{"formula": "hexagonal NiPdSiSr", "sg": "P-6m2", "xc": "PBEsol+DMFT", "Sommerfeld coefficient γ [mJ/(mol K²)]": 6.348}
{"formula": "orthorhombic CuS3SrY", "sg": "Pnma", "xc": "DFT-r2SCAN", "phonon entropy at 50 K [J/(mol K)]": 18.6, "phonon entropy at 100 K [J/(mol K)]": 62.4, "phonon entropy at 200 K [J/(mol K)]": 139.2, "phonon entropy at 298 K [J/(mol K)]": 192.6, "phonon entropy at 600 K [J/(mol K)]": 293.4, "phonon entropy at 1000 K [J/(mol K)]": 369.0}
{"formula": "cubic F6K2LiZn", "sg": "Fm-3m", "xc": "DFT-r2SCAN", "distance to the convex hull [meV/atom]": 0.0, "atomisation energy per atom [eV per atom]": 3.69, "N(E_F) [per eV per atom]": 0.43, "Sommerfeld constant without mass enhancement [mJ/(mol K²)]": 10.2, "density [g/cm³]": 3.50}
{"formula": "rhombohedral Ca3Hf3N8Ta", "sg": "R-3m", "xc": "DFT-r2SCAN", "distance to the convex hull [meV/atom]": 111, "atomisation energy per atom [eV per atom]": 6.35, "N(E_F) [per eV per atom]": 0.22, "Sommerfeld constant without mass enhancement [mJ/(mol K²)]": 7.8, "density [g/cm³]": 7.76, "formation energy with SOC [eV per atom]": -1.571}
{"formula": "orthorhombic CN3Ti2V2", "sg": "Cmmm", "case": "uniaxially strained by +2.4% along [001]", "xc": "PBEsol+DMFT", "Sommerfeld coefficient γ [mJ/(mol K²)]": 13.576}
{"formula": "cubic Eu2O7Sn2", "sg": "Fd-3m", "xc": "DFT-r2SCAN", "constant-volume heat capacity at 50 K [J/(mol K)]": 34, "constant-volume heat capacity at 100 K [J/(mol K)]": 94, "constant-volume heat capacity at 200 K [J/(mol K)]": 175, "constant-volume heat capacity at 298 K [J/(mol K)]": 217, "constant-volume heat capacity at 600 K [J/(mol K)]": 256, "constant-volume heat capacity at 1000 K [J/(mol K)]": 267}
{"formula": "Si2B2O7", "sg": "Pmn21", "xc": "harmonic phonons in HSE06 (as a correction to r2SCAN's)", "ω_upper/ω_lower of the lowest phonon gap (HSE06, 1 if none)": 1.03, "harmonic ZPVE at the HSE06 level [meV/atom]": 118.3, "vibrational entropy at 298 K (HSE06) [J/(mol K)]": 114, "isochoric phonon heat capacity at 298 K (harmonic, HSE06 hybrid functional) [J/(mol K)]": 144}
{"formula": "orthorhombic AlHf3InTi3", "sg": "Pmm2", "xc": "PBEsol+DMFT", "Sommerfeld coefficient γ [mJ/(mol K²)]": 18.584}
{"formula": "PbFCl-type FNdSe", "xc": "DFT-r2SCAN", "phonon entropy at 50 K [J/(mol K)]": 8.7, "phonon entropy at 100 K [J/(mol K)]": 31.5, "phonon entropy at 200 K [J/(mol K)]": 70.8, "phonon entropy at 298 K [J/(mol K)]": 97.8, "phonon entropy at 600 K [J/(mol K)]": 148.2, "phonon entropy at 1000 K [J/(mol K)]": 186.0}
{"formula": "amorphous Si64Al27Ca9 oxynitride with 23% N", "xc": "r2SCAN+rVV10", "remark": "a learned potential made the glass", "vibrational entropy at 300 K [k_B per atom]": 1.62, "zero-point vibrational energy (ZPVE) [meV/atom]": 99.5}
{"formula": "a-In–Sn–Se (19 at.% In, 11 at.% Sn and 70 at.% Se)", "xc": "r2SCAN+rVV10", "remark": "a learned potential made the glass", "vibrational entropy at 300 K [k_B per atom]": 5.16, "zero-point vibrational energy (ZPVE) [meV/atom]": 23.5}
{"formula": "CGaTi2 MAX phase", "xc": "DFT-r2SCAN", "300 K volume [Å3/atom]": 13.74, "theoretical density at a temperature of 300 K [g/cm³]": 5.36, "static-lattice bulk modulus [GPa]": 150, "bulk modulus B at 0 K [GPa]": 147, "bulk modulus B at 300 K [GPa]": 145, "heat capacity C_p at 300 K [J/(mol K)]": 81.2}